| formula | symmetry | system | functional | remark | total magnetization of the cell [Bohr magnetons] | highest spin magnetic moment among all atomic sites [Bohr magnetons] |
|---|---|---|---|---|---|---|
| Ga5AlAs2Sb4 | Pmm2 | neutral As_Ga (site 1 of 5), 24-atom supercell | r²SCAN | - | 0.000 | 0.000 |
| chalcopyrite CdSnAs2 | I-42d | In substituting for Sn, 1 in 8 | BLYP | doubtful | 0.002 | 0.000 |
| zinc-blende CdS | F-43m | Pd substituting for Cd, 1 in 16 | LDA | - | 2 | 0.856 |
| reidite (ZrSiO4) | - | Li_Si, 1 of 4 replaced | r²SCAN | - | 3 | 0.606 |
| In5Al3P7As | R3m | neutral V_In (site 2 of 5), 64-atom supercell | r²SCAN | doubtful: the moment doesn't fit the electron count, so bands are partly filled on this k-mesh | 1.176 | 0.477 |
| Ca3SiO | Imma | Ti substituting for Ca (11-fold site), 8.33% Ti | GGA-PBEsol | doubtful: the moment doesn't fit the electron count, so bands are partly filled on this k-mesh | 1.667 | 0.814 |
| Ga5AlP5As | P3m1 | neutral V_Ga (site 1 of 5), 48-atom supercell | LDA | doubtful: the moment doesn't fit the electron count, so bands are partly filled on this k-mesh | 0.547 | 0.089 |
| zinc-blende GaN | F-43m | Te_Ga, 1 of 16 replaced | HSE | doubtful | 0.000 | 0.000 |
| RbH4VO2F4 | C2/c | neutral v_F (site 2 of 2), 24-atom supercell | r2SCAN+D3(BJ) | - | 5 | 2.218 |
| CaF2 | Fm-3m | Cr_Ca, 1 of 8 replaced | r2SCAN+rVV10 | - | 4 | 3.443 |
| Nb3NiS6 | P6322 | Ga_Ni, 1 of 4 replaced | HSE | - | 5.341 | 1.472 |
| Ga4SeS3 | P-6m2 | Zn_Ga (site 4 of 4), 1 of 24 replaced | LDA | doubtful | 0.118 | 0.013 |